DFT results

When hexagonal GeSb2Te4 [R-3m] is calculated with r2SCAN with spin–orbit coupling (remark: The undoped crystal's own electrons and holes change the coefficient by 10 μV/K or more up to 10¹⁸ per cm³ at 300 K, up to 10¹⁹ at 600 K and up to 10²⁰ at 900 K, and the second set's often at heavier doping and lower temperature too. Those values hang on the gap, and on giving electrons and holes the same relaxation time. r2SCAN usually makes a gap too narrow. HSE06 gives these bands a gap of 0.21 eV), the intrinsic Seebeck coefficient at 600 K with DOS scattering is 27 μV K⁻¹ and the intrinsic Seebeck coefficient at 900 K with DOS scattering is 16 μV K⁻¹. When ScPtP [Pnma] is calculated with r2SCAN with spin–orbit coupling (remark: The undoped crystal's own electrons and holes change the coefficient by 10 μV/K or more up to 10²⁰ per cm³ at 300 K, up to 10²¹ at 600 K and up to 10²¹ at 900 K, and the second set's often at heavier doping and lower temperature too. Those values, of which some even have their sign reversed, hang on the overlap, and on giving electrons and holes the same relaxation time. r2SCAN can close a real gap. HSE06 gives these bands no gap), the intrinsic Seebeck coefficient at 300 K with DOS scattering is -25 μV K⁻¹, the intrinsic Seebeck coefficient at 600 K with DOS scattering is -31 μV K⁻¹ and the intrinsic Seebeck coefficient at 900 K with DOS scattering is -28 μV K⁻¹. We ran r2SCAN with spin–orbit coupling on ScInS₂ [R3m, No. 160] (remark: The undoped crystal's own electrons and holes change the coefficient by 10 μV/K or more up to 10¹⁸ per cm³ at 600 K and up to 10¹⁹ at 900 K, and the second set's often at heavier doping and lower temperature too. Those values hang on the gap, and on giving electrons and holes the same relaxation time. r2SCAN usually makes a gap too narrow. HSE06 gives these bands a gap of 0.88 eV) and found that its intrinsic Seebeck coefficient at 300 K with DOS scattering is 644 μV K⁻¹, its intrinsic Seebeck coefficient at 600 K with DOS scattering is 373 μV K⁻¹ and its intrinsic Seebeck coefficient at 900 K with DOS scattering is 279 μV K⁻¹. We ran r2SCAN with spin–orbit coupling on Bi₃CuS₅ [C2/m, No. 12] (remark: The undoped crystal's own electrons and holes change the coefficient by 10 μV/K or more up to 10¹⁹ per cm³ at 300 K, up to 10²⁰ at 600 K and up to 10²⁰ at 900 K, and the second set's often at heavier doping and lower temperature too. Those values, of which some even have their sign reversed, hang on the gap, and on giving electrons and holes the same relaxation time. r2SCAN usually makes a gap too narrow. HSE06 gives these bands a gap of 0.38 eV) and found that its intrinsic Seebeck coefficient at 300 K with DOS scattering is -168 μV K⁻¹, its intrinsic Seebeck coefficient at 600 K with DOS scattering is -113 μV K⁻¹ and its intrinsic Seebeck coefficient at 900 K with DOS scattering is -94 μV K⁻¹. We ran HSE06 with spin–orbit coupling on Sr₈CaP₆ [R3̄, No. 148] and found that its intrinsic Seebeck coefficient at 600 K with DOS scattering is -112 μV K⁻¹ and its intrinsic Seebeck coefficient at 900 K with DOS scattering is -131 μV K⁻¹. When Sr₂SnSe₃ [Immm, No. 71] is calculated with HSE06 with spin–orbit coupling, the intrinsic Seebeck coefficient at 900 K with DOS scattering is -709 μV K⁻¹. We ran HSE06 with spin–orbit coupling on CdAlBiTe [R3m, No. 160] and found that its intrinsic Seebeck coefficient at 300 K with DOS scattering is -174 μV K⁻¹, its intrinsic Seebeck coefficient at 600 K with DOS scattering is -94 μV K⁻¹ and its intrinsic Seebeck coefficient at 900 K with DOS scattering is -67 μV K⁻¹. When AgInZrS₄ [Imma, No. 74] is calculated with r2SCAN with spin–orbit coupling (remark: The undoped crystal's own electrons and holes change the coefficient by 10 μV/K or more up to 10¹⁸ per cm³ at 900 K, and the second set's often at heavier doping and lower temperature too. Those values hang on the gap, and on giving electrons and holes the same relaxation time. r2SCAN usually makes a gap too narrow. HSE06 gives these bands a gap of 1.45 eV), the intrinsic Seebeck coefficient at 600 K with DOS scattering is -726 μV K⁻¹ and the intrinsic Seebeck coefficient at 900 K with DOS scattering is -485 μV K⁻¹. We ran r2SCAN with spin–orbit coupling on Ba₂AgBi [Fm3̄m, No. 225] (remark: The undoped crystal's own electrons and holes change the coefficient by 10 μV/K or more up to 10¹⁸ per cm³ at 300 K, up to 10¹⁹ at 600 K and up to 10²⁰ at 900 K, and the second set's often at heavier doping and lower temperature too. Those values, of which some even have their sign reversed, hang on the gap, and on giving electrons and holes the same relaxation time. r2SCAN usually makes a gap too narrow. HSE06 gives these bands a gap of 0.23 eV) and found that its intrinsic Seebeck coefficient at 300 K with DOS scattering is -113 μV K⁻¹, its intrinsic Seebeck coefficient at 600 K with DOS scattering is -69 μV K⁻¹ and its intrinsic Seebeck coefficient at 900 K with DOS scattering is -50 μV K⁻¹. We ran r2SCAN with spin–orbit coupling on IrSiTe [P21/c] (remark: The undoped crystal's own electrons and holes change the coefficient by 10 μV/K or more up to 10¹⁸ per cm³ at 900 K, and the second set's often at heavier doping and lower temperature too. Those values hang on the gap, and on giving electrons and holes the same relaxation time. r2SCAN usually makes a gap too narrow. HSE06 gives these bands a gap of 1.51 eV) and found that its intrinsic Seebeck coefficient at 600 K with DOS scattering is 634 μV K⁻¹ and its intrinsic Seebeck coefficient at 900 K with DOS scattering is 399 μV K⁻¹. When Ge₅SeS₄ [C2/m, No. 12] is calculated with r2SCAN with spin–orbit coupling (remark: The undoped crystal's own electrons and holes change the coefficient by 10 μV/K or more up to 10¹⁸ per cm³ at 300 K, up to 10¹⁹ at 600 K and up to 10¹⁹ at 900 K, and the second set's often at heavier doping and lower temperature too. Those values hang on the gap, and on giving electrons and holes the same relaxation time. r2SCAN usually makes a gap too narrow. HSE06 gives these bands a gap of 0.14 eV), the intrinsic Seebeck coefficient at 300 K with DOS scattering is 115 μV K⁻¹, the intrinsic Seebeck coefficient at 600 K with DOS scattering is 87 μV K⁻¹ and the intrinsic Seebeck coefficient at 900 K with DOS scattering is 72 μV K⁻¹. We ran HSE06 with spin–orbit coupling on rhombohedral Bi [R-3m] and found that its intrinsic Seebeck coefficient at 300 K with DOS scattering is -68 μV K⁻¹, its intrinsic Seebeck coefficient at 600 K with DOS scattering is -61 μV K⁻¹ and its intrinsic Seebeck coefficient at 900 K with DOS scattering is -47 μV K⁻¹. When SiAs₂Te₄ [R3̄m, No. 166] is calculated with r2SCAN with spin–orbit coupling (remark: The undoped crystal's own electrons and holes change the coefficient by 10 μV/K or more up to 10²⁰ per cm³ at 300 K, up to 10²⁰ at 600 K and up to 10²¹ at 900 K, and the second set's often at heavier doping and lower temperature too. Those values, of which some even have their sign reversed, hang on the overlap, and on giving electrons and holes the same relaxation time. r2SCAN can close a real gap. HSE06 gives these bands a gap of 0.02 eV), the intrinsic Seebeck coefficient at 900 K with DOS scattering is -7 μV K⁻¹. When orthorhombic inverse perovskite Sr₃SiO is calculated with HSE06 with spin–orbit coupling, the intrinsic Seebeck coefficient at 600 K with DOS scattering is -282 μV K⁻¹ and the intrinsic Seebeck coefficient at 900 K with DOS scattering is -186 μV K⁻¹. When Sr₂SnBiP [P2₁/m, No. 11] is calculated with r2SCAN with spin–orbit coupling (remark: The undoped crystal's own electrons and holes change the coefficient by 10 μV/K or more up to 10¹⁹ per cm³ at 600 K and up to 10²⁰ at 900 K, and the second set's often at heavier doping and lower temperature too. Those values, of which some even have their sign reversed, hang on the gap, and on giving electrons and holes the same relaxation time. r2SCAN usually makes a gap too narrow. HSE06 gives these bands a gap of 0.40 eV), the intrinsic Seebeck coefficient at 300 K with DOS scattering is -519 μV K⁻¹, the intrinsic Seebeck coefficient at 600 K with DOS scattering is -301 μV K⁻¹ and the intrinsic Seebeck coefficient at 900 K with DOS scattering is -217 μV K⁻¹. When Ga4SnSb2Se [I-42m] is calculated with r2SCAN with spin–orbit coupling (remark: The undoped crystal's own electrons and holes change the coefficient by 10 μV/K or more up to 10¹⁹ per cm³ at 600 K and up to 10¹⁹ at 900 K, and the second set's often at heavier doping and lower temperature too. Those values, of which some even have their sign reversed, hang on the gap, and on giving electrons and holes the same relaxation time. r2SCAN usually makes a gap too narrow. HSE06 gives these bands a gap of 0.59 eV), the intrinsic Seebeck coefficient at 300 K with DOS scattering is -370 μV K⁻¹, the intrinsic Seebeck coefficient at 600 K with DOS scattering is -181 μV K⁻¹ and the intrinsic Seebeck coefficient at 900 K with DOS scattering is -127 μV K⁻¹. When Cu₂HgSnTe₃Se [Cm, No. 8] is calculated with r2SCAN with spin–orbit coupling (remark: The undoped crystal's own electrons and holes change the coefficient by 10 μV/K or more up to 10²⁰ per cm³ at 300 K, up to 10²⁰ at 600 K and up to 10²⁰ at 900 K, and the second set's often at heavier doping and lower temperature too. Those values, of which some even have their sign reversed, hang on the overlap, and on giving electrons and holes the same relaxation time. r2SCAN can close a real gap. HSE06 gives these bands a gap of 0.15 eV), the intrinsic Seebeck coefficient at 300 K with DOS scattering is -68 μV K⁻¹, the intrinsic Seebeck coefficient at 600 K with DOS scattering is -68 μV K⁻¹ and the intrinsic Seebeck coefficient at 900 K with DOS scattering is -62 μV K⁻¹. When CuAlTeSe [I212121] is calculated with HSE06 with spin–orbit coupling, the intrinsic Seebeck coefficient at 900 K with DOS scattering is -939 μV K⁻¹. When γ-GeSe [P6₃mc, No. 186] is calculated with HSE06 with spin–orbit coupling, the intrinsic Seebeck coefficient at 300 K with DOS scattering is 76 μV K⁻¹, the intrinsic Seebeck coefficient at 600 K with DOS scattering is 88 μV K⁻¹ and the intrinsic Seebeck coefficient at 900 K with DOS scattering is 90 μV K⁻¹. We ran HSE06 on Er₂NiAs₂ [P6₃/mmc, No. 194] and found that its intrinsic Seebeck coefficient at 300 K with DOS scattering is 23 μV K⁻¹, its intrinsic Seebeck coefficient at 600 K with DOS scattering is 18 μV K⁻¹ and its intrinsic Seebeck coefficient at 900 K with DOS scattering is 17 μV K⁻¹. When TaFeP [Pnma, No. 62] is calculated with r2SCAN with spin–orbit coupling (remark: The undoped crystal's own electrons and holes change the coefficient by 10 μV/K or more up to 10²¹ per cm³ at 300 K, up to 10²¹ at 600 K and up to 10²¹ at 900 K, and the second set's often at heavier doping and lower temperature too. Those values, of which some even have their sign reversed, hang on the overlap, and on giving electrons and holes the same relaxation time. r2SCAN can close a real gap. HSE06 gives these bands no gap), the intrinsic Seebeck coefficient at 300 K with DOS scattering is -3 μV K⁻¹, the intrinsic Seebeck coefficient at 600 K with DOS scattering is -6 μV K⁻¹ and the intrinsic Seebeck coefficient at 900 K with DOS scattering is -6 μV K⁻¹. When Hf₂TiNi₄Sb₄ [I4̄2m, No. 121] is calculated with r2SCAN with spin–orbit coupling (remark: The undoped crystal's own electrons and holes change the coefficient by 10 μV/K or more up to 10¹⁸ per cm³ at 600 K and up to 10¹⁹ at 900 K, and the second set's often at heavier doping and lower temperature too. Those values hang on the gap, and on giving electrons and holes the same relaxation time. HSE06 gives these bands a gap of 0.73 eV), the intrinsic Seebeck coefficient at 300 K with DOS scattering is 343 μV K⁻¹, the intrinsic Seebeck coefficient at 600 K with DOS scattering is 184 μV K⁻¹ and the intrinsic Seebeck coefficient at 900 K with DOS scattering is 57 μV K⁻¹. We ran HSE06 with spin–orbit coupling on AgHg₂AlSe₄ [I4̄2m, No. 121] and found that its intrinsic Seebeck coefficient at 600 K with DOS scattering is -736 μV K⁻¹ and its intrinsic Seebeck coefficient at 900 K with DOS scattering is -467 μV K⁻¹. We ran r2SCAN with spin–orbit coupling on Sr4Sn4O11 [Pm] (remark: The undoped crystal's own electrons and holes change the coefficient by 10 μV/K or more up to 10¹⁹ per cm³ at 600 K and up to 10²⁰ at 900 K, and the second set's often at heavier doping and lower temperature too. Those values, of which some even have their sign reversed, hang on the gap, and on giving electrons and holes the same relaxation time. r2SCAN usually makes a gap too narrow. HSE06 gives these bands a gap of 0.64 eV) and found that its intrinsic Seebeck coefficient at 300 K with DOS scattering is -528 μV K⁻¹, its intrinsic Seebeck coefficient at 600 K with DOS scattering is -299 μV K⁻¹ and its intrinsic Seebeck coefficient at 900 K with DOS scattering is -222 μV K⁻¹. When Tm2NiAs2 [P63/mmc] is calculated with r2SCAN with spin–orbit coupling (remark: The undoped crystal's own electrons and holes change the coefficient by 10 μV/K or more up to 10²¹ per cm³ at 300 K, up to 10²¹ at 600 K and up to 10²¹ at 900 K, and the second set's often at heavier doping and lower temperature too. Those values, of which some even have their sign reversed, hang on the overlap, and on giving electrons and holes the same relaxation time. r2SCAN can close a real gap. In the DFT code and without spin-orbit coupling, HSE06 gives these bands no gap), the intrinsic Seebeck coefficient at 300 K with DOS scattering is 15 μV K⁻¹, the intrinsic Seebeck coefficient at 600 K with DOS scattering is 15 μV K⁻¹ and the intrinsic Seebeck coefficient at 900 K with DOS scattering is 13 μV K⁻¹. When TbRuAsO [P4/nmm, No. 129] is calculated with r2SCAN with spin–orbit coupling (remark: The undoped crystal's own electrons and holes change the coefficient by 10 μV/K or more up to 10²¹ per cm³ at 300 K, up to 10²¹ at 600 K and up to 10²¹ at 900 K, and the second set's often at heavier doping and lower temperature too. Those values hang on the overlap, and on giving electrons and holes the same relaxation time. r2SCAN can close a real gap. In the DFT code and without spin-orbit coupling, HSE06 gives these bands no gap), the intrinsic Seebeck coefficient at 300 K with DOS scattering is 4 μV K⁻¹, the intrinsic Seebeck coefficient at 600 K with DOS scattering is -1 μV K⁻¹ and the intrinsic Seebeck coefficient at 900 K with DOS scattering is -11 μV K⁻¹. We ran HSE06 with spin–orbit coupling on AgPdO₂ [P2/m, No. 10] and found that its intrinsic Seebeck coefficient at 600 K with DOS scattering is -802 μV K⁻¹ and its intrinsic Seebeck coefficient at 900 K with DOS scattering is -602 μV K⁻¹. When Ba₃BiN [P6₃/mmc, No. 194] is calculated with r2SCAN with spin–orbit coupling (remark: The undoped crystal's own electrons and holes change the coefficient by 10 μV/K or more up to 10¹⁸ per cm³ at 900 K, and the second set's often at heavier doping and lower temperature too. Those values hang on the gap, and on giving electrons and holes the same relaxation time. r2SCAN usually makes a gap too narrow. HSE06 gives these bands a gap of 0.99 eV), the intrinsic Seebeck coefficient at 600 K with DOS scattering is 437 μV K⁻¹ and the intrinsic Seebeck coefficient at 900 K with DOS scattering is 306 μV K⁻¹.